DFT results

trigonal CaAs2O6 (P-31m), (10-12) slab, on: cation by r2SCAN → E_ad of CO on a metal(loid) cation -0.38 eV, E_ad of H2O on a metal(loid) cation -1.15 eV, E_ads(CO) − E_ads(H2O) on a metal or metalloid ion 0.77 eV